tetragonal V₅Mn₄C₂ (No. 139) by GGA-PBEsol -> bulk modulus 267 GPa
monoclinic TlCu(SeO₄)(OH) (No. 11) by r²SCAN -> bulk modulus 32 GPa